First-principles data

[r²SCAN] SrTiRhP2 (I-4m2): distance to the convex hull = 69 meV/atom, cohesive energy Ec = 4.93 eV per atom, Fermi-level density of states = 0.40 per eV per atom, band-structure Sommerfeld coefficient γ_band = 4.75 mJ/(mol K²), crystallographic density Dx = 5.14 g/cm³
[r²SCAN] Mg4Ga5Al2 (P2/m): distance to the convex hull = 78 meV/atom, cohesive energy Ec = 2.62 eV per atom, Fermi-level density of states = 0.38 per eV per atom, band-structure Sommerfeld coefficient γ_band = 9.9 mJ/(mol K²), crystallographic density Dx = 4.13 g/cm³